Simulation summary

Task: estimate the DFT-PBEsol result for cubic Ca2PdRh (Fm-3m).
Answer: K_0 72 GPa

Q: What does DFT (r2SCAN) give for monoclinic MoPtGe (P21/m)?
A: The K_0 is 205 GPa.

Q: What does DFT-PBEsol give for orthorhombic La2PtAuZn4 (Amm2)?
A: The K_0 is 90 GPa.

Q: What does DFT (r2SCAN) give for α-AlPO4?
A: The K_0 is 33 GPa.
As measured, it has a bulk modulus of 29.3 GPa (α-quartz type, 298 K, adiabatic, Hill average from single-crystal constants, ultrasonic pulse).

Task: estimate the DFT (r2SCAN) result for hexagonal Ca3SbBO3 (P63/mmc).
Answer: K_0 67 GPa

Q: What does DFT (r2SCAN) give for Fe2GaSi (P4/mmm)?
A: The K_0 is 235 GPa.

Task: estimate the DFT (r2SCAN) result for monoclinic Ca2Co2Ge2N (C2/m).
Answer: K_0 83 GPa

Task: estimate the DFT (r2SCAN) result for orthorhombic MnCoB3 (Cmcm).
Answer: K_0 247 GPa

Q: What does r²SCAN+rVV10 give for monoclinic Ca3Al2P4 (C2/c)?
A: The K_0 is 64 GPa.

Q: What does hybrid DFT (HSE06) give for tetragonal ordered ZnS0.25Te0.75 (I-42m)?
A: The K_0 is 53 GPa.

Q: What does r²SCAN+rVV10 give for tetragonal Ag2HgSiTe4 (I-4)?
A: The K_0 is 47 GPa.

Q: What does r²SCAN+U give for monoclinic Cu2NiSnO4 (P2/m)?
A: The K_0 is 148 GPa.

Q: What does DFT (r2SCAN) give for tetragonal NiPt2Zn (P4/mmm)?
A: The K_0 is 213 GPa.

Q: What does r²SCAN+rVV10 give for rhombohedral RbHoS2 (R-3m)?
A: The K_0 is 50 GPa.

Task: estimate the DFT (r2SCAN) result for orthorhombic VFe6Si5 (Immm).
Answer: K_0 246 GPa

Q: What does DFT (r2SCAN) give for Sc2WB6 (P6/mmm)?
A: The K_0 is 245 GPa.